Calculated properties

At the HSE06 level, a vacancy of Si next to interstitial F in 4H-SiC [P63mc] (remark: v_Si–F_i(+1) can rearrange into a lower defect; v_Si–F_i can rearrange into a lower defect; another spin is within 0.1 eV) shows a net magnetic moment of the defect with charge +1 of 0 μB.